CsBiIn2Br6 in R3 was studied in r²SCAN+rVV10, where its effective mass of electrons equals 1.30 m₀.

Experimentally, MgMnF4 (phase not stated) has a refractive index of 1.42 (at 589 nm, middle principal value) and a refractive index of 1.452 (at 589 nm, greatest principal value). MgMnF4 in C2/c was studied in r²SCAN+U shifted to the HSE06 gap, where its refractive index nc at 589 nm equals 1.46, its refractive index for 589 nm light polarised parallel to the b-axis equals 1.46 and its n(589 nm) for E ⊥ bc equals 1.47.

LaCe2Rh2Pd2Si4 in Immm was studied in r2SCAN meta-GGA, where its partial DOS of La 5d states at EF per eV and La atom equals 0.76, its partial DOS of La 4f states at EF per eV and La atom equals 0.069, its partial DOS of Ce 5d states at EF per eV and Ce atom equals 0.77, its partial DOS of Ce 4f states at EF per eV and Ce atom equals 0.89, its partial DOS of Rh 4d states at EF per eV and Rh atom equals 0.29 and its partial DOS of Pd 4d states at EF per eV and Pd atom equals 0.19.

Within PET-MAD-S 1.6 (machine-learned potential), Au3CuAg2 in C2/m is found to have a V/N of 17 Å3/atom.

Mn3PbGe2 in P6/mmm was studied in SevenNet-0 (machine-learned potential), where its elastic stiffness constant C44 equals 47.18 GPa, its Voigt-Reuss-Hill Poisson ratio ν_VRH equals 0.274, its longitudinal sound velocity vl (polycrystalline) equals 4.192 km s⁻¹, its isotropic aggregate VS equals 2.339 km s⁻¹ and its Debye temperature (elastic) equals 301.2 K.

Within r²SCAN with HSE06 band edges, the v_P defect in Cd2Si2AsP3 in C2 (4c (0.25, 0.24, 0.3)) (remark: further charges may be stable) is found to have a free-to-bound emission linewidth at room temperature (hole capture in charge state -1) of 0.22 eV.

SnSb4Se7 in P-3m1 was studied in r²SCAN+rVV10, where its calculated density equals 5.923 g cm⁻³, its average nearest-neighbour interatomic distance equals 2.854 Å, its lattice parameter a equals 4.061 Å, its lattice parameter c equals 22.74 Å and its ⟨dNN⟩ (Sn site, 6-fold coordination) equals 2.955 Å.

Within r2SCAN meta-GGA, CsAgTc2O8 in C2/m is found to have a ΔE_hull of 23 meV/atom, a crystal binding energy relative to isolated atoms of 4.75 eV per atom and a calculated density of 4.41 g cm⁻³.

Within r2SCAN meta-GGA, the (001) surface of CeMn2Si2 in I4/mmm (outermost layer Ce, subsurface Si and, on the other side, outermost layer Si, subsurface 2 Mn) is found to have an average surface formation energy of 1.64 J m⁻² and an average isotropic surface stress (positive = tensile) of 0.1 N/m.

ZrB12 in Fm-3m was studied in r2SCAN meta-GGA, where its 4d-projected electron count per Zr site in the occupied bands equals 2.6, its occupied Zr 4d band center relative to the Fermi level equals -4.20 eV, its 2p-projected electron count per B site in the occupied bands equals 2.4 and its occupied B 2p band center relative to the Fermi level equals -5.74 eV.

Within r²SCAN+D3(BJ), Hf2VSe4Te2 in P3m1 is found to have a wavenumber of the lowest-lying optical phonon at the Brillouin zone centre (negative if imaginary) of 17.09 cm⁻¹.

Within GGA-PBEsol, a neutral Al vacancy in GaAl6BN8 in F-43m (32-atom cell) (remark: doubtful: the moment doesn't fit the electron count, so bands are partly filled on this k-mesh) is found to have a total magnetic moment per cell of 0.776 μB and a largest on-site spin moment of 0.323 μB.

Within r²SCAN with HSE06 band edges, crystalline RuTa on amorphous HfSiO4 with 7 O/nm² between them (remark: a learned potential made the glass; doubtful) is found to have a barrier height ΦBp of 3.965 eV.

La3N2 in P-3m1 was studied in r²SCAN+rVV10 (remark: metallic, and in good metals electrons carry most of the heat), where its Pugh's ductility index (B/G) equals 3.53, its longitudinal elastic wave velocity (vl) equals 3.65 km s⁻¹, its sound velocity vT (shear mode) equals 1.66 km s⁻¹, its mean sound velocity vm equals 1.87 km s⁻¹, its Debye temperature θD equals 196 K and its κL,min equals 0.48 W/mK.

Yb2MgOsO6 in R-3 was studied in HSE06 hybrid DFT, where its theoretical bandgap equals 0.9 eV.

Within r²SCAN shifted to the HSE06 gap, BaCuO2 in Cmcm is found to have an a-axis refractive index at 589 nm of 1.89, a refractive index for 589 nm light polarised parallel to the b-axis of 2.08 and a refractive index nc at 589 nm of 3.07.

Within r²SCAN+U, Li2CoW2O8 in P-1 is found to have a single-crystal elastic constant C44 of 64.2 GPa, a single-crystal elastic constant C55 of 65.2 GPa, a single-crystal elastic constant C66 of 57.7 GPa, a single-crystal elastic constant C14 of -6.1 GPa, a single-crystal elastic constant C15 of 22.6 GPa and a single-crystal elastic constant C16 of 9.3 GPa.

Pd2Pt4Cu in C2/m was studied in r2SCAN meta-GGA, where its color coordinate L* equals 89, its colour parameter a* equals 1, its CIE 1976 b* coordinate equals 4 and its CIELAB chroma C* equals 4.

SrFe2O5 in Cmmm was studied in r²SCAN+U, where its calculated density equals 5.27 g cm⁻³, its energy relative to competing phases equals 144 meV/atom and its N(EF) equals 0.28 per eV per atom.

Within r2SCAN meta-GGA, Zr3RuRh2 in P4/mmm is found to have an interband contribution to ε2 at 0.5 eV of 73, an interband contribution to ε2 at 0.75 eV of 39, an interband contribution to ε2 at 1 eV of 24, an interband contribution to ε2 at 1.25 eV of 18, an interband contribution to ε2 at 1.5 eV of 16 and an interband contribution to ε2 at 2 eV of 13.

Within r2SCAN meta-GGA, La6RuZn2 in Amm2 is found to have a formation energy from the elements of -0.2 eV per atom.

Within PBEsol+DMFT, TiMoN in P4/nmm is found to have a largest lasting magnetic moment of any d shell in the paramagnetic regime of 0.069 μB and a largest instantaneous d-shell magnetic moment of 1.731 μB.

Y3PtSi3 in C2/m was studied in r2SCAN meta-GGA, where its unscreened plasma frequency equals 2.44 eV, its root-mean-square Fermi velocity equals 2.98 ×10⁵ m/s, its ρ0 × λ equals 26.8 ×10⁻¹⁶ Ω m², its lowest plasma frequency ωp equals 2.16 eV, its maximum plasma energy ħω_p equals 2.75 eV and its ρ × λ (best axis) equals 20.5 ×10⁻¹⁶ Ω m².

MnNi2 in C2/m was studied in r²SCAN + spin-orbit coupling, where its net spin magnetization equals 1.68 T.